* TiFeNi14 (P4/mmm, tetragonal): r²SCAN ρλ figure of merit along the worst transport axis 13.3 ×10⁻¹⁶ Ω m², spin polarization of the current 40 %
* Ce2PdPtP2 (P-6m2, hexagonal): r²SCAN spontaneous magnetization 0.19 T, spin polarization at EF 63 %
* Sr2Pt3LiAs4 (P-4m2, tetragonal): LDA density of states N(E) averaged over approximately EF ± 0.2 eV 0.370 states/eV per atom
* Zn4B6O12S (I-43m, cubic): r²SCAN (remark: signs depend on the cell's orientation) second-order nonlinear coefficient d14 0.82 pm/V
* HfNb3C2As2 (P3m1): r²SCAN Hf 5d partial density of states at the Fermi level per eV per Hf atom 0.26, Nb 4d partial density of states at the Fermi level per eV per Nb atom 0.42, C 2p partial density of states at the Fermi level per eV per C atom 0.064, As 4s partial density of states at the Fermi level per eV per As atom 0.011, As 4p partial density of states at the Fermi level per eV per As atom 0.11
* Y3Ni2 (R-3, rhombohedral): r²SCAN mean net atomic charge of Y from Bader analysis 1.28 e, mean net atomic charge of Ni from Bader analysis -1.87 e
* AsPO5 (P212121): r²SCAN vibrational contribution to the free energy at 50 K 98 meV/atom, vibrational contribution to the free energy at 100 K 98 meV/atom, vibrational contribution to the free energy at 200 K 93 meV/atom, vibrational contribution to the free energy at 298 K 83 meV/atom, vibrational contribution to the free energy at 600 K 22 meV/atom, vibrational contribution to the free energy at 1000 K -110 meV/atom
* PdPt3Se8 (R-3m, rhombohedral), negative charge carriers (e⁻): HSE06 + SOC absolute Seebeck coefficient S(T = 300 K) at doping level N = 1e+18 cm⁻³ -102 μV K⁻¹, absolute Seebeck coefficient S(T = 300 K) at doping level N = 1e+19 cm⁻³ -158 μV K⁻¹, absolute Seebeck coefficient S(T = 300 K) at doping level N = 1e+20 cm⁻³ -81 μV K⁻¹, absolute Seebeck coefficient S(T = 300 K) at doping level N = 1e+21 cm⁻³ -23 μV K⁻¹
* Mg4P6N12Se (I-43m), electrons: HSE06 + SOC absolute Seebeck coefficient S(T = 900 K) at doping level N = 1e+18 cm⁻³ -545 μV K⁻¹, absolute Seebeck coefficient S(T = 900 K) at doping level N = 1e+19 cm⁻³ -349 μV K⁻¹, absolute Seebeck coefficient S(T = 900 K) at doping level N = 1e+20 cm⁻³ -167 μV K⁻¹
* Zr2Cu5Zn5 (Pmmm, orthorhombic): r²SCAN interband part of Im ε(ω) at a photon energy of 0.5 eV 74, interband part of Im ε(ω) at a photon energy of 0.75 eV 50, interband part of Im ε(ω) at a photon energy of 1 eV 39, interband part of Im ε(ω) at a photon energy of 1.25 eV 37, interband part of Im ε(ω) at a photon energy of 1.5 eV 27, interband part of Im ε(ω) at a photon energy of 2 eV 15
* Sr2Pd5Si3 (Ibam): r²SCAN reflectance (λ = 450 nm) 46 %, reflectance (λ = 550 nm) 59 %, reflectance (λ = 633 nm) 67 %, reflectance (λ = 650 nm) 68 %
* YZr5Al4 (P4/mmm, tetragonal): r²SCAN+D3(BJ)-ATM formation enthalpy -0.35 eV atom⁻¹